According to r2SCAN+U, TlCuF5 [C2/c, monoclinic] has an energy above hull of 37 meV/atom, a density of 5.96 g/cm³ and a formation energy with spin-orbit coupling of -1.904 eV/atom.
According to r2SCAN meta-GGA, BaCuGaF6 [C2, monoclinic] has an electrons per atom (filled shells, Ba 5p) of 5.9, a band centre from the valence band top (filled shells, Ba 5p) of -13.04 eV, an electrons per atom (filled shells, Cu 3d) of 9.8, a band centre from the valence band top (filled shells, Cu 3d) of -0.58 eV, an electrons per atom (filled shells, Ga 4s) of 0.4 and a band centre from the valence band top (filled shells, Ga 4s) of -9.18 eV.